{"compound": "CaPo", "space_group": "Fm-3m", "method": "DFT (LDA)", "unit cell volume (Z = 4) [Å³]": 259.7}
{"compound": "SnGe", "space_group": "C2/m", "method": "DFT-PBEsol", "unit cell volume [Å³]": 455.7, "number of atoms in the cell": 16}